With MACE-MPA-0 (machine-learned potential), we obtain for Y2Pd2Ge [Immm, orthorhombic] a lowest optical phonon frequency at Γ (imaginary shown as negative) of 37.30 cm-1.
With PBEsol + spin-orbit coupling, we obtain for Li2IrIn [F-43m] a maximum phonon energy of 51 meV.